First-principles data

- Cs2TiF4Cl2 [C2/m, No. 12], at 2 GPa: HISS volume 22 Å³ per atom
- CsCl-type CaHg [Pm-3m, No. 221]: DFT-r2SCAN volume 26 Å³ per atom